r²SCAN predicts that orthorhombic CaAgCuCl$_4$ [Imma] has a calculated minimum direct band gap of 1.90 eV.
r²SCAN gives orthorhombic BaAu$_3$Ga$_2$ [Cmcm] an interband ε$_2$ at 0.5 eV of 67, an interband ε$_2$ at 0.75 eV of 41, an interband ε$_2$ at 1 eV of 38, an interband ε$_2$ at 1.25 eV of 31, an interband ε$_2$ at 1.5 eV of 22 and an interband ε$_2$ at 2 eV of 19.
r2SCAN with the coupling to phonons predicts that MgBeBN [P-3m1] has an electronic specific heat coefficient γ calculated with r2SCAN of 1.32 mJ/(mol K²).
r²SCAN gives orthorhombic Mn [Cmcm] a mean imaginary dielectric constant ε₂ due to interband transitions at wavelengths of 800 to 2500 nm of 25.